First-principles data

rhombohedral VFe₄AlPb₂ (R3̄m, no. 166) | LDA | density of states within about 0.2 eV of the Fermi energy: 0.759 states/eV per atom
Hf3Al2 (P42/mnm), (100) surface, 15.0 Å film | mBEEF | density of states within about 0.2 eV of the Fermi energy: 1.036 states/eV per atom
tetragonal PdAuGa₂ (P4/mmm, no. 123) | WC | density of states within about 0.2 eV of the Fermi energy: 0.278 states/eV per atom
LaZn2As2, (10-11) film, about 10 Å thick (on the ordered crystal's own axes), with Li for the outermost Zn | HSE06 | density of states within about 0.2 eV of the Fermi energy: 0.123 states/eV per atom
monoclinic YC₂ (C2/c, no. 15) | HSE12s | density of states within about 0.2 eV of the Fermi energy: 0.218 states/eV per atom
V5Sb4 (I4/m) | PBEsol | density of states within about 0.2 eV of the Fermi energy: 0.651 states/eV per atom
tetragonal Mg₃Lu₄Al (P4/mmm, no. 123), on the lattice of Mg3Sc4Al | WC | density of states within about 0.2 eV of the Fermi energy: 0.824 states/eV per atom
rhombohedral HfVSnS₆ (R3, no. 146) | vdW-DF3-opt1 | density of states within about 0.2 eV of the Fermi energy: 0.338 states/eV per atom
tetragonal V₇Ag (I4/mmm, no. 139) | LDA (remark: doubtful: the average over energy may be far from the value at the Fermi level itself, and can even change the other way) | density of states within about 0.2 eV of the Fermi energy: 1.109 states/eV per atom
tetragonal FePd₆Ir (P4/mmm, no. 123) | r2SCAN (remark: doubtful) | density of states within about 0.2 eV of the Fermi energy: 1.029 states/eV per atom | spin polarization near EF: -6.45 % | maximum local spin moment: 3.523 Bohr magnetons
ZrPdGe2 (P4/nmm), on the lattice of ZrAuGe2 | LDA (VWN) (remark: doubtful) | density of states within about 0.2 eV of the Fermi energy: 0.593 states/eV per atom
monoclinic HfTaSe₂Te₂ (Cm, no. 8), nanosheet, 3 layers | optB86b-vdW | density of states within about 0.2 eV of the Fermi energy: 0.487 states/eV per atom
tetragonal Cu₂RhCo₄Ni (P4/mmm, no. 123) | HSE06 | density of states within about 0.2 eV of the Fermi energy: 0.368 states/eV per atom | spin polarization near EF: -55.92 % | maximum local spin moment: 2.126 Bohr magnetons
tetragonal SrInP (P4/nmm, no. 129) | PBEsol | density of states within about 0.2 eV of the Fermi energy: 0.266 states/eV per atom
trigonal Mn₃Rh₂Pt(101̄0) surface (P3̄m1, no. 164), 7.4 Å film | HSE06 | density of states within about 0.2 eV of the Fermi energy: 0.241 states/eV per atom | spin polarization near EF: -4.18 % | maximum local spin moment: 4.451 Bohr magnetons
hexagonal LaCu₂Sn₃ (P6/mmm, no. 191) | PBEsol (remark: doubtful) | density of states within about 0.2 eV of the Fermi energy: 0.445 states/eV per atom